{"compound": "CoNiMn2", "space_group": "P4/mmm", "method": "DFT-PBEsol", "magnetic moment per formula unit [μB]": 8.66}